[PBEsol] TaPt3 [Pm-3m]: unit-cell volume = 61.71 Å³, number of atoms in the cell = 4
[AM05] CaTiO3 (calcium titanate) [P4mm]: unit cell volume (Z = 1) = 57.92 Å³, volume per atom = 11.58 Å³
[r2SCAN] MgSnVO3F3 [P21/c]: cell volume (Z = 4) = 409.0 Å³
[r2SCAN] Eu2BrClF2 [P4/nmm]: unit-cell volume (12 atoms) = 246.2 Å³
[LDA] IrCuO4 [Cmmm] (remark: doubtful): unit cell volume = 120.0 Å³, number of atoms in the cell = 12
[LAK] orthorhombic tin monosulfide [Pnma]: volume of the unit cell = 230.0 Å³, number of formula units Z = 4
[vdW-DF3-opt2] Zr2SSeTe2 [P3m1]: unit cell volume = 160.9 Å³, number of formula units Z = 1
[r2SCAN] Rb2RuBr2F4 [P-1]: volume of the conventional unit cell = 212.6 Å³, number of formula units Z = 1